{"compound": "KBOF₂", "space_group": "P2₁/c", "system": "point defect V(K), 4e site (0.1, 0.09, 0.43)", "method": "DD-RSH-CAM", "remark": "further charges may be stable", "ε(0/−) − E_v [eV]": 3.94, "E_c − ε(0/−) [eV]": 8.11}
{"compound": "SbPS", "space_group": "P1", "method": "r2SCAN+D3(BJ)", "average volume per atom [Å3/atom]": 26}
{"compound": "barium hafnium titanium nitride Ba₂HfTiN₄", "space_group": "P4mm", "method": "r2SCAN", "zz component of the Hf electric-field-gradient tensor in its principal axis system [×10²¹ V/m²]": 6.86, "EFG asymmetry parameter η at the Hf site": 0.00, "magnitude of the Hf quadrupole coupling constant [MHz]": 559, "frequency of the uppermost Hf NQR line [MHz]": 120, "zz component of the Ti electric-field-gradient tensor in its principal axis system [×10²¹ V/m²]": 0.05, "EFG asymmetry parameter η at the Ti site": 0.00}
{"compound": "intermetallic MnNiPdAl", "space_group": "F-43m", "method": "r2SCAN", "number of electrons in occupied 3d states per Mn atom": 5.5, "occupied Mn 3d band center relative to the Fermi level [eV]": -3.11, "number of electrons in occupied 3d states per Ni atom": 8.9, "occupied Ni 3d band center relative to the Fermi level [eV]": -2.09, "number of electrons in occupied 4d states per Pd atom": 9.3, "occupied Pd 4d band center relative to the Fermi level [eV]": -4.16}
{"compound": "La₂Pt₆SiB", "space_group": "I4mm", "method": "r2SCAN", "CIELAB lightness L*": 78, "a*": 6, "yellowness (b*)": 2, "C*": 6}
{"compound": "intermetallic Y₂Mg₃Ga₂", "space_group": "C2/m", "method": "r2SCAN", "zz component of the Y electric-field-gradient tensor in its principal axis system [×10²¹ V/m²]": -3.87, "EFG asymmetry parameter η at the Y site": 0.72, "zz component of the Ga electric-field-gradient tensor in its principal axis system [×10²¹ V/m²]": 5.00, "EFG asymmetry parameter η at the Ga site": 0.03, "magnitude of the Ga quadrupole coupling constant [MHz]": 20.7, "frequency of the uppermost Ga NQR line [MHz]": 10.3}
{"compound": "TiP-type MoC", "method": "r2SCAN+rVV10", "elastic modulus C33 [GPa]": 498, "elastic modulus C44 [GPa]": 157, "elastic modulus C66 [GPa]": 190}
{"compound": "potassium neodymium samarium telluride K₃NdSm₂Te₆", "space_group": "C2/m", "method": "r2SCAN+rVV10 shifted to the HSE06 gap", "refractive index at 589 nm normal to the ab plane": 2.61, "refractive index at 589 nm for light polarized along b": 2.96, "index of refraction along a at a wavelength of 589 nm": 2.96}